Computed values

When SnGe6Si in P3m1 is calculated with GFN1-xTB (tight binding), the unit-cell volume (8 atoms) is 199.0 Å³. When Pa2O4S in R-3m is calculated with r²SCAN+rVV10, the unit-cell volume (hexagonal axes, 42 atoms) is 684.2 Å³. We ran DFT (r2SCAN) on PtSi3 in R-3m and found that its unit-cell volume (hexagonal axes, Z = 12) is 862.1 Å³. When Ru2CoCuAl4 in P4mm is calculated with PET-OMat-S (machine-learned potential), the unit-cell volume is 104.6 Å³, the number of formula units Z is 1 and the volume per atom is 13.08 Å³.